crystal	symmetry	functional	result
AgRe2O8	P-1, no. 2	r2SCAN+rVV10	exfoliation energy (E_exf) 19.0 meV Å⁻²; E_exf per atom 43 meV per atom; single-layer ionization energy (IE) 8.49 eV
CdMnI4	C2/m	r2SCAN+U+rVV10	exfoliation energy (E_exf) 12.7 meV Å⁻²; E_exf per atom 65 meV per atom; single-layer ionization energy (IE) 6.34 eV
TaSe2	Fmm2	r2SCAN+rVV10	exfoliation energy (E_exf) 20.9 meV Å⁻²; E_exf per atom 72 meV per atom; E_exf (lower-energy stacking) 22.3 meV Å⁻²
NiSbTe3	C2/m, no. 12	r2SCAN+rVV10	exfoliation energy (E_exf) 33.0 meV Å⁻²; E_exf per atom 155 meV per atom; exfoliation energy E_exf with the layer frozen at its bulk geometry 40.3 meV Å⁻²
ordered Hf0.5Ti0.5Se2	C2/m, no. 12	r2SCAN+rVV10	exfoliation energy (E_exf) 20.0 meV Å⁻²; E_exf per atom 77 meV per atom; single-layer ionization energy (IE) 5.58 eV; depth of the monolayer conduction band minimum below the vacuum level 5.41 eV
VTe2	C2/m, no. 12	r2SCAN+rVV10	exfoliation energy (E_exf) 22.1 meV Å⁻²; exfoliation energy E_exf (dispersion term omitted) 4.7 meV Å⁻²
Ta2Te	P4/nmm	optB86b-vdW	exfoliation energy (E_exf) 33.3 meV Å⁻²
InTeSe	P21/c	r2SCAN+rVV10	exfoliation energy (E_exf) 19.9 meV Å⁻²
Mg2Al2Te2S3	P-3m1, no. 164	r2SCAN+rVV10	exfoliation energy (E_exf) 15.4 meV Å⁻²; E_exf per atom 23 meV per atom; single-layer ionization energy (IE) 5.57 eV
PtSnF6	C2/m	r2SCAN+rVV10	exfoliation energy (E_exf) 16.7 meV Å⁻²; E_exf per atom 56 meV per atom; single-layer ionization energy (IE) 7.96 eV; depth of the monolayer conduction band minimum below the vacuum level 5.70 eV
Li2PdBr5	Cmcm, no. 63	r2SCAN+rVV10	exfoliation energy (E_exf) 13.2 meV Å⁻²; E_exf per atom 53 meV per atom; single-layer electronic density of states at the Fermi energy 0.08 per eV per atom; work function of the layer 6.27 eV; monolayer thickness excluding van der Waals radii 5.05 Å
MoS2	P-6m2, no. 187	r2SCAN+rVV10	exfoliation energy (E_exf) 14.3 meV Å⁻²; E_exf per atom 41 meV per atom; E_exf (lower-energy stacking) 22.6 meV Å⁻²; single-layer ionization energy (IE) 6.17 eV
Gd(NO3)3	P21/c, no. 14	r2SCAN+rVV10	exfoliation energy (E_exf) 15.0 meV Å⁻²; E_exf per atom 17 meV per atom; single-layer ionization energy (IE) 8.58 eV; depth of the monolayer conduction band minimum below the vacuum level 4.71 eV